Computed values

crystal  symmetry  case  functional  theoretical bandgap [eV]
F8 Mg1 O2 V2  C2/m  +1% biaxial strain in the (001) plane  r2SCAN+D3(BJ)  3.66
As1 Si1 Sr1 Zn2  I4mm  -  r2SCAN+rVV10  0.00